Compound, Space group, System, Functional, Remark, Result
Cu2CdSiS4, "I-42m, #121", evaluated at temperature T = 600 K, r2SCAN, -, lattice contribution to the thermal conductivity 1.9 W/m·K; phonon thermal conductivity of the isotopically pure crystal 2.0 W/m·K; lattice thermal conductivity at a crystallite size of 100 nm 1.2 W/m·K; lattice thermal diffusivity αL 0.93 mm²/s; CV 2.10 MJ/(m³ K); heat-capacity-weighted anharmonic linewidth-to-frequency ratio in percent 7.6
cubic CaF2, -, oxygen–sodium defect pair (O_F–Na_Ca), PBE0, the host may rearrange around Na_Ca–O_F(0); the host may rearrange around O_F(+1), "binding energy ((Na_Ca-O_F)^{×} from Na_Ca′ + O_F^{•}, > 0 is attractive) 0.92 eV"
perovskite CaTiO3, "Pnma, #62", "(010) slab, terminated by CaO over O and, on the other side, terminated by O over Ti", r2SCAN, -, averaged surface energy E_surf 1.28 J/m2; offset of occupied surface levels above the VB edge 1.05 eV; mean surface stress (fxx + fyy)/2 (tension positive) 0.5 N/m
sanguite (KCuCl3), P21/c, -, r2SCAN+rVV10 shifted to the HSE06 gap, -, "lowest photon energy with direct absorption coefficient α_dir ≥ 1 μm⁻¹ 3.00 eV; calculated absorption onset relative to the band gap 0.07 eV; lowest photon energy with direct absorption coefficient α_dir ≥ 10 μm⁻¹ 3.01 eV; direct absorption coefficient at 589 nm 0.00 per μm; ideal solar cell efficiency η (thickness L = 0.5 μm, direct absorption) 3.6 %"
PbTi3O7, "P21/m, #11", "fluorine incorporated on the oxygen sublattice (F_O), 2e site, x = 0.83, y = 0.25, z = 0.94, in the growth limit that most favours the defect", r2SCAN with HSE06 band edges, further charges may be stable, ΔEf(q = +1) with the Fermi energy at the VBM -2.21 eV
BaGa2Si2O8, "C2/c, #15", -, r2SCAN with HSE06 band edges, only lower bounds, p-type doping limit above the VBM 2.51 eV; depth of the n-type pinning level below EC 0.41 eV
ordered Hf0.75Zr0.25Mn2, "R3m, #160", -, r2SCAN, -, maximum ρλ over the transport axes 26.0 ×10⁻¹⁶ Ω m²; spin polarisation of the current 12 %
K2NaAg3Sb2, "R-3m, #166", -, PET-OMat-S+D3(BJ) (machine-learned potential), -, formation energy -0.22 eV atom⁻¹
RbK2TlBr4, "P2/m, #10", -, r2SCAN, -, band gap Eg neglecting spin-orbit coupling (r2SCAN) 4.20 eV
BaAl2Te4, "P4/nbm, #125", -, r2SCAN, -, B0 24 GPa
Rb4SrPu3O12, "Im-3m, #229", -, r2SCAN shifted to the HSE06 gap, -, n∞ 2.24; electronic dielectric constant 5.02; optical constant n at 589 nm 2.85; lowest photon energy with direct absorption coefficient α_dir ≥ 1 μm⁻¹ 2.20 eV; calculated absorption onset relative to the band gap 0.21 eV; lowest photon energy with direct absorption coefficient α_dir ≥ 10 μm⁻¹ 2.23 eV
α-quartz GeO2, -, hydrogen–fluorine defect pair (H_i–F_O), HSE06, -, "binding energy ((F_O-H_i)^{••} from F_O^{•} + H_i^{•}, > 0 is attractive) -0.39 eV; binding energy ((F_O-H_i)^{×} from F_O′ + H_i^{•}, > 0 is attractive) 1.21 eV"
LiCuMnSnO4, "I-4, #82", -, r2SCAN+U, the magnetic order is undecided, largest site-resolved magnetic moment 4.05 μ_B; saturation magnetic polarisation Js 0.57 T; magnitude of the spin polarisation P at the Fermi energy 100 %; energy change from FM to the most stable non-FM ordering 0.0 meV per magnetic atom
CdS (000-1) with a Ho overlayer, -, -, r2SCAN, -, areal energy density of the interface -4.70 J/m2
HfTe2, "P63mc, #186", at 6 GPa, HSE06+D3(BJ), -, volume 25.2 Å^3/atom
CuAlGeSe4, "I-4, #82", -, r2SCAN, without LO-TO splitting, top zone-centre optical mode 360 cm-1
Cr6NiIr5, "Immm, #71", -, r2SCAN, -, "Drude plasma frequency 3.71 eV; vF,rms 2.42 ×10⁵ m/s; ρ0λ product 9.72 ×10⁻¹⁶ Ω m²; smallest intraband plasma frequency 3.18 eV; largest principal plasma frequency 4.27 eV; product of bulk resistivity and mean free path (ρ0λ) along the optimal axis 7.48 ×10⁻¹⁶ Ω m²"
chalcopyrite CuGaTe2, "I-42d, #122", evaluated at temperature T = 300 K, r2SCAN+rVV10, -, frequency at 50% cumulative lattice thermal conductivity 34 cm-1; frequency at 90% cumulative lattice thermal conductivity 75 cm-1
RbNpVO6, "C2, #5", -, r2SCAN shifted to the HSE06 gap, -, "lowest photon energy with direct absorption coefficient α_dir ≥ 1 μm⁻¹ 4.88 eV; calculated absorption onset relative to the band gap 1.27 eV; lowest photon energy with direct absorption coefficient α_dir ≥ 10 μm⁻¹ 5.26 eV; direct absorption coefficient at 589 nm 0.00 per μm; ideal solar cell efficiency η (thickness L = 0.5 μm, direct absorption) 0.1 %"
Ca4SeSF4, "C2/m, #12", -, PBEsol, -, volume 17.5 Å^3/atom
ordered BaGa0.5Al3.5, "P-4m2, #115", -, r2SCAN, -, D(EF) 0.22 per eV per atom
Hf8C5N3, R-3m, -, r2SCAN, -, average imaginary part of the interband relative permittivity (800–2500 nm) 3.5
KNa2InCl6, "R3, #146", -, HSE06, -, calculated band-gap energy 5.25 eV
BaNiC2, "I-4m2, #119", -, PBEsol, -, volume 20.2 Å^3/atom
Sr2CoFeO6, "Cmmm, #65", -, r2SCAN+U, -, occupation n_3d per Co atom 6.8; barycentre of the filled part of the Co 3d band referenced to the Fermi energy -5.07 eV; occupation n_3d per Fe atom 5.6; barycentre of the filled part of the Fe 3d band referenced to the Fermi energy -5.88 eV; occupation n_2p per O atom 5.1; barycentre of the filled part of the O 2p band referenced to the Fermi energy -2.53 eV
Lu3Fe7Co2, R-3m, -, r2SCAN, -, shear modulus 69 GPa; E 175 GPa
Cd2SnSiP4, I-4, "P vacancy, in the growth that favours it most", r2SCAN with HSE06 band edges, -, ΔEf(q = +3) with the Fermi energy at the VBM 1.08 eV; ΔEf(q = +2) with the Fermi energy at the VBM 0.99 eV; ΔEf(q = +1) with the Fermi energy at the VBM 0.92 eV; ΔEf(q = 0) with the Fermi energy at the VBM 1.88 eV; ΔEf(q = -1) with the Fermi energy at the VBM 3.08 eV; ΔEf(q = -2) with the Fermi energy at the VBM 5.12 eV
YCu2As2O4Te2, C2/m, -, r2SCAN, -, occupation n_5p per Te atom 4.5; barycentre of the filled part of the Te 5p band referenced to the Fermi energy -3.05 eV
PdGaSn3, "C2/m, #12", -, r2SCAN, -, calculated band-gap energy 0.00 eV
La3Co2Si3, "P21/m, #11", -, r2SCAN, -, B0 56 GPa
MoCu, "Amm2, #38", -, r2SCAN, -, electron-phonon coupling parameter 0.716; mean free path of electrons at room temperature 2.467 nm
SrAgPoF, "P4/nmm, #129", -, r2SCAN shifted to the HSE06 gap, -, n∞ 2.67; electronic dielectric constant 7.14; optical constant n at 589 nm 2.93; birefringence Δn at long wavelengths 0.084; birefringence at 589 nm 0.065; lowest photon energy with direct absorption coefficient α_dir ≥ 1 μm⁻¹ 1.32 eV